crystal; space group; case; method; Sommerfeld constant [mJ/(mol K²)]
TaMoC2; P-6m2, #187; +4.5% [0001]/[11-20] shear strain; PBEsol+DMFT; 5.128
BaLaTi2O6; P4/mmm; at 10 GPa; PBEsol+DMFT; 10.39